First-principles data

Crystal	Space group	System	Theory	Remark	Result
rhombohedral Ca2AlBiO6	R3, no. 146	-	DFT-r2SCAN	without LO-TO splitting	highest-frequency Γ mode without LO–TO splitting 624 1/cm
LaAsP4	P21/m	holes	r²SCAN + SOC	The undoped crystal's own electrons and holes change the coefficient by 10 μV/K or more up to 10¹⁸ per cm³ at 300 K, up to 10¹⁹ at 600 K and up to 10²⁰ at 900 K, and the second set's often at heavier doping and lower temperature too. Those values, of which some even have their sign reversed, hang on the gap, and on giving electrons and holes the same relaxation time. r2SCAN usually makes a gap too narrow. HSE06 gives these bands a gap of 0.63 eV	Seebeck coefficient (1e+18 cm⁻³ doping, 300 K) 532 μV/K; Seebeck coefficient (1e+19 cm⁻³ doping, 300 K) 379 μV/K; Seebeck coefficient (1e+20 cm⁻³ doping, 300 K) 206 μV/K; Seebeck coefficient (1e+21 cm⁻³ doping, 300 K) 65 μV/K
monoclinic FeC6N6H4	P2_1/c, no. 14	-	DFT-HSE06	-	theoretical VBM–CBM gap 6.16 eV
orthorhombic K2GeAs2	Ibam, no. 72	-	r²SCAN+rVV10	-	rms atomic displacement of potassium per Cartesian direction at 0 K 0.068 angstrom; rms atomic displacement of germanium per Cartesian direction at 0 K 0.043 angstrom; rms atomic displacement of arsenic per Cartesian direction at 0 K 0.049 angstrom
Ruddlesden-Popper Sr3Fe2O6	-	-	r²SCAN+U	-	rms atomic displacement of strontium per Cartesian direction at 0 K 0.039 angstrom; rms atomic displacement of iron per Cartesian direction at 0 K 0.037 angstrom; rms atomic displacement of oxygen per Cartesian direction at 0 K 0.060 angstrom
monoclinic Ti3PdC	C2/m, no. 12	-	DFT-r2SCAN	-	g(E_F) 0.75 per eV per atom
tetragonal Rb2K5Au3O2	I4/mmm, no. 139	-	DFT-r2SCAN	-	in-plane (ab) electron effective mass 0.38 m0; electron effective mass m_e* along the c direction 13 m0
orthorhombic Sr3RhSn2	Pnma, no. 62	-	DFT-r2SCAN	-	intraband plasma frequency 1.65 eV; r.m.s. Fermi speed 2.67 ×10⁵ m/s; λ × ρ_0 56.3 ×10⁻¹⁶ Ω m²; lowest free-carrier plasma energy 0.69 eV; maximum Drude plasma frequency 2.66 eV; product of bulk resistivity and mean free path (ρ_0λ) along the optimal axis 23.6 ×10⁻¹⁶ Ω m²